Simulation summary

NaFe2Sb2 [I4/mmm] (+0.8% uniaxial strain along [100]) was studied in PBEsol, where its calculated bandgap equals 0.00 eV.
CaS₂ [Pna2₁, no. 33] was studied in r2SCAN+D3(BJ), where its cell volume per atom equals 22.3 Å³/atom.
Within r2SCAN+rVV10, Ca₅Ga₂Sb₆ [Pbam, no. 55] is found to have a hole effective mass along c of 0.15 m_e, a mh* along b of 0.98 m_e and an effective hole mass parallel to a of 3.5 m_e.
La_Sr (site 2 of 2) in Sr₃Cu₄As₄ [P3̄m1, no. 164] (1/9 substitution) was studied in r2SCAN, where its energy of substitution equals -0.86 eV.
Rb₃CmAt₆ [C2, no. 5] was studied in r2SCAN+rVV10, where its Cm spin moment magnitude (with SOC) equals 6.71 μ_B and its net spin magnetisation including spin-orbit coupling equals 6.86 μB per formula unit.
Within r2SCAN+rVV10, Ag₂SnTe₃ [Fdd2, no. 43] is found to have a ΔHf of -0.12 eV per atom.
Within r2SCAN+rVV10, InTe [Pnnm, no. 58] is found to have a density of 6.38 g/cm3 and a cohesion energy of 2.97 eV per atom. Measurements on InTe (tetragonal, I4/mcm) find a density of 6.29 g/cm³.
Within r2SCAN+U, Fe2P3O10 [P21/m] is found to have a cell volume per atom of 11.6 Å³/atom.
Within HSE06, beta-BaHf(PO₄)₂ is found to have a high-frequency dielectric constant of 2.74, a RI of 1.66, a birefringence of 0.005, a normal-incidence reflectance below the band gap of 0.061 and an optical polarizability of 15.8 Å³ per formula unit.
Within r2SCAN+rVV10, barium nickelate (101̄0) on CaMg₂Sb₂(101̄1) is found to have an interfacial work of separation of 0.99 J/m², a shortest nearest-neighbor distance across the interface of 2.03 angstrom and an interfacial dipole energy of -1.50 eV.
Within r2SCAN+U and HSE06, Sr₆Ni₅O₁₅ [R32, no. 155] is found to have a static εr of 16.5.
Within HSE06 with spin–orbit coupling, the HgₓCd₁₋ₓSe (x = 0.4375)/zinc telluride interface, pseudomorphic on GaSb(001) is found to have a band offset CBM(ZnTe) − CBM(Hg₀.₄₃₇₅Cd₀.₅₆₂₅Se) of 1.82 eV, a band offset VBM(Hg₀.₄₃₇₅Cd₀.₅₆₂₅Se) − VBM(ZnTe) of -0.469 eV, a calculated energy gap of Hg₀.₄₃₇₅Cd₀.₅₆₂₅Se of 0.608 eV and a calculated energy gap of ZnTe of 1.96 eV.
Within r2SCAN, Sc₆PdSn₂ [P6̄2m, no. 189] is found to have an electronic density of states N(EF) with SO coupling of 0.69 per eV per atom.
GdOs₂B₂ [Fddd, no. 70] was studied in r2SCAN, where its elastic constant C44 equals 44.6 GPa, its elastic constant C55 equals 47.3 GPa and its elastic constant C66 equals 99.4 GPa.
ScIrZn2 [I4/mmm] was studied in r2SCAN, where its modulus of elasticity in shear equals 54.7 GPa, its modulus of elasticity equals 146 GPa, its Poisson's coefficient ν equals 0.33, its density equals 10.1 g/cm3, its bulk modulus B equals 145 GPa and its Ranganathan–Ostoja-Starzewski anisotropy index equals 1.4.
Within r2SCAN, CrCo [Cm, no. 8] is found to have a cell volume per atom of 11.7 Å³/atom.
Na₂CoCuH₆ [P3̄m1, no. 164] was studied in r2SCAN with spin–orbit coupling, where its spin-orbit-induced spin splitting in the valence band equals 0.00 meV, its spin-splitting coefficient αVB equals 0.00 eV Å, its conduction band spin-splitting energy equals 0.00 meV and its conduction-band spin-splitting constant α equals 0.00 eV Å.
Sr₂Y₆SbSe₇ [Fm3̄m, no. 225] was studied in PBEsol, where its cell volume per atom equals 25.1 Å³/atom.
Within r2SCAN, Ca2Ir3CuSi4 [P-4m2] is found to have a product of resistivity and electron mean free path along the least favourable axis of 26.6 ×10⁻¹⁶ Ω m².
SrCeInBr6 [P-31c] was studied in r2SCAN+U, where its Sr-site Vzz equals 1.37 ×10²¹ V/m², its electric field gradient asymmetry η at the strontium nucleus equals 0.00, its magnitude of the Sr quadrupole coupling constant equals 10.1 MHz, its highest nuclear quadrupole resonance frequency of strontium equals 1.69 MHz, its In-site Vzz equals 0.60 ×10²¹ V/m² and its electric field gradient asymmetry η at the indium nucleus equals 0.00.
KTmTe₂ [R3̄m, no. 166] was studied in r2SCAN+rVV10 shifted to the HSE06 gap (remark: 4f levels left out), where its calculated excess of the optical onset over the energy gap equals 1.14 eV, its photon energy at which the direct absorption coefficient reaches 10 μm⁻¹ equals 3.14 eV, its direct absorption coefficient at 589 nm equals 0.00 per μm and its limiting efficiency of a 0.5-micrometre-thick solar cell based on the direct absorption spectrum equals 1.9 %.
CaYAg2Ga4 [Amm2] was studied in HISS, where its calculated bandgap equals 0.00 eV.
La₂CuSb₄ [P4̄m2, no. 115] was studied in r2SCAN+rVV10, where its cell volume per atom equals 27.6 Å³/atom.
KNaCeSe₃ [P2₁/m, no. 11] was studied in HSE06, where its calculated minimum direct band gap equals 1.86 eV, its calculated band gap with SOC equals 1.58 eV and its calculated smallest direct gap including spin–orbit coupling (SOC) equals 1.67 eV.
Cs₈BaTi₂O₉ [P1̄, no. 2] was studied in r2SCAN, where its magnetization M equals 0.00 μ_B/atom.
Within optB88-vdW, neutral Alᵢ in SrMgAl₃ [I4̄m2, no. 119] (45-atom supercell, referenced to the pure elements) (remark: doubtful: it includes the strain energy of another functional's geometry) is found to have a defect formation energy of 2.19 eV.
CaY₂S₄ [Pnma, no. 62] (at a temperature of 300 K) was studied in r2SCAN, where its κph ∥ a equals 2.9 W/(m·K), its κL along b equals 5.1 W/(m·K) and its LTC along the c-axis equals 2.5 W/(m·K).
Hf₂TaNbC₄ [Pmm2, no. 25] was studied in vdW-DF3-opt1, where its calculated bandgap equals 0.00 eV.
Within r2SCAN+U, LiCuPtO₄ [Imma, no. 74] is found to have a Cu–O nearest-neighbor distance of 1.92 angstrom, a Li–O nearest-neighbor distance of 1.96 angstrom and a Pt–O nearest-neighbor distance of 1.99 angstrom.
Within r2SCAN+rVV10, Y₆NiI₁₀ [P1̄, no. 2] is found to have an effective mass mn* for electrons 13° away from [111̄] of 0.63 m_e, an effective mass mn* for electrons 19° away from [11̄0] of 0.67 m_e and an effective mass mn* for electrons 22° away from [111] of 1.3 m_e.
Within r2SCAN, fct CoPt is found to have a partial DOS of Co 3d states at EF per eV and Co atom of 0.95 and a partial DOS of Pt 5d states at EF per eV and Pt atom of 0.27.
Within HSE06, Eu_Zr in ordered Zr₀.₇₅Ti₀.₂₅O₂ [I4̄2m, no. 121] (site at 0 0 0, multiplicity 2, Wyckoff letter a) (remark: further charges may be stable) is found to have a double acceptor level (1-/2-) above Ev of 4.43 eV and a double acceptor level (1-/2-) below Ec of 0.70 eV.